{"formula": "tetragonal intermetallic Pt₂CoAl₄", "sg": "P4/mmm", "xc": "PBEsol+DMFT", "coefficient of the T-linear term in the electronic heat capacity [mJ/(mol K²)]": 20.839}
{"formula": "intermetallic Co₃Ga", "case": "film, in (100) orientation,, about 7 Å thick, with Al for the outermost Ga", "xc": "PBEsol+DMFT", "coefficient of the T-linear term in the electronic heat capacity [mJ/(mol K²)]": 66.36}
{"formula": "rhombohedral intermetallic Cu₃Ni₃Li₂", "sg": "R-3m", "case": "1 + 1 superlattice", "xc": "PBEsol+DMFT", "coefficient of the T-linear term in the electronic heat capacity [mJ/(mol K²)]": 17.344}
{"formula": "monoclinic calcium copper fluoride (Ca₂CuF₈)", "sg": "C2/m", "xc": "PBEsol+DMFT", "coefficient of the T-linear term in the electronic heat capacity [mJ/(mol K²)]": 43.75}